Computed values

Calculations on KBiHf2O6 (space group Pmm2) with MACE-MPA-0 (machine-learned potential) yield a unit cell volume (10 atoms) of 145.1 Å³.

With PBEsol, we obtain for alpha-V2O5 (space group Pmmn) a unit cell volume (14 atoms) of 177.0 Å³ and a volume per atom of 12.64 Å³.

With r2SCAN, we obtain for Ti2Pt (space group I4/mmm) a unit cell volume (Z = 2) of 95.17 Å³.

Calculations on Ba3Sr4Au4 (space group #71) with r2SCAN yield a unit cell volume (Z = 2) of 805.2 Å³.

With PBEsol, we obtain for CuPt-ordered In2AsSb (space group R3m) a unit cell volume (hexagonal axes) of 377.0 Å³, a number of formula units Z of 3 and a volume per atom of 31.42 Å³.

Calculations on Hg3SeS2 (space group #9) with r2SCAN+rVV10 yield a volume of the conventional unit cell (24 atoms) of 640.3 Å³.

Calculations on AsIn2AlO6 (space group R3) with PBEsol yield a unit cell volume (hexagonal axes, Z = 3) of 351.7 Å³ and a volume per atom of 11.72 Å³.

With SOGGA, we obtain for ordered Mg0.5Zn0.5LaGe (space group #71) a conventional cell volume of 275.6 Å³ and a number of atoms in the cell of 12.

Calculations on tetragonal magnesium orthotitanate with r2SCAN yield a cell volume of 299.9 Å³, a number of atoms in the cell of 28 and a volume per atom of 10.71 Å³.

With r2SCAN, we obtain for A-type neodymium oxide a unit-cell volume (5 atoms) of 77.30 Å³ and a volume per atom of 15.46 Å³.

With r2SCAN+SOC, we obtain for Rb2SBr4 (space group #139) a conventional cell volume (Z = 2) of 529.6 Å³.

With r2SCAN+rVV10, we obtain for Bi3S5 (space group #166) a unit cell volume (hexagonal axes, 24 atoms) of 619.7 Å³ and a volume per atom of 25.82 Å³.